Calculated properties

indium tin fluoride InSnF5 (Immm, orthorhombic) by r²SCAN → unit cell volume (Z = 2) 287.3 Å³, volume per atom 20.52 Å³
zirconium vanadium silicide ZrVSi2 (P4/mmm, tetragonal) by GGA-PBE → unit cell volume 69.32 Å³, number of atoms in the cell 4
La3RhAu intermetallic (Cmcm, orthorhombic) by GGA-PBEsol → unit cell volume 572.7 Å³, number of formula units Z 4
simple cubic arsenic by r²SCAN+D3(BJ) → unit cell volume (1 atom) 19.42 Å³
MnPd4 (P-1) by GGA-PBEsol → unit cell volume (Z = 1) 71.84 Å³
La5Cu intermetallic (P4/mmm, tetragonal) by r²SCAN+rVV10+SOC → unit cell volume (Z = 1) 188.8 Å³, volume per atom 31.46 Å³
V8Al intermetallic (Immm, orthorhombic) by TM → unit cell volume 243.7 Å³, number of formula units Z 2, volume per atom 13.54 Å³
potassium cobalt germanide KCo2Ge2 (I4/mmm, tetragonal) by r²SCAN → unit cell volume 193.7 Å³, number of atoms in the cell 10, volume per atom 19.37 Å³
spinel cadmium aluminum oxide by GGA-PBE → unit cell volume (56 atoms) 609.0 Å³, volume per atom 10.88 Å³
Ga8N4P2SbAs (Cm, monoclinic) by PET-OMat-S (machine-learned potential) → unit cell volume (Z = 2) 549.5 Å³, volume per atom 17.17 Å³
hexagonal Ti3Sn by r²SCAN → unit cell volume 142.8 Å³, number of formula units Z 2, volume per atom 17.86 Å³
silicon(IV) oxide (SiO2) (P6222, hexagonal) by SevenNet-0 (machine-learned potential) → unit cell volume (9 atoms) 126.2 Å³, volume per atom 14.02 Å³
magnesium nickel iron oxide MgNiFe4O8 (R3m, rhombohedral) by GGA-PBE → unit cell volume (hexagonal axes) 449.7 Å³, number of formula units Z 3, volume per atom 10.71 Å³
Ag2TiTe3 (Cmc21) by HSE06 → unit cell volume 762.6 Å³, number of atoms in the cell 24, volume per atom 31.78 Å³
triiron tetraoxide (Fe3O4) (Cmcm, orthorhombic) by r²SCAN (remark: not the ground state) → unit cell volume (28 atoms) 273.5 Å³, volume per atom 9.769 Å³
rock-salt thorium nitride (Fm-3m, cubic) by r²SCAN → unit cell volume 138.2 Å³, number of formula units Z 4
cadmium zinc sulfide CdZn4S5 (R3m, rhombohedral) by Stillinger-Weber (force field) → unit cell volume (hexagonal axes) 621.7 Å³, number of formula units Z 3
AgCu6 (Immm) by EAM (force field) → unit cell volume (Z = 2) 177.6 Å³, volume per atom 12.69 Å³
InGa2N3 (I-4m2) by r²SCAN → unit cell volume 152.8 Å³, number of formula units Z 2, volume per atom 12.73 Å³
hexagonal antiperovskite Ba3NSb by GGA-PBE → unit cell volume 337.1 Å³, number of formula units Z 2
Al2SiS (I-42d, tetragonal) by PET-MAD-S 1.6 (machine-learned potential) → unit cell volume 345.3 Å³, number of atoms in the cell 16, volume per atom 21.58 Å³
bismuth indium tungsten selenide BiInWSe5 (P-1, triclinic) by r²SCAN+rVV10 → unit cell volume 1610 Å³, number of atoms in the cell 64
LuNi4Sn intermetallic (F-43m, cubic) by r²SCAN+rVV10 → unit cell volume 328.4 Å³, number of formula units Z 4
ThScAs (I4/mmm) by r²SCAN → unit cell volume 288.6 Å³, number of formula units Z 4, volume per atom 24.05 Å³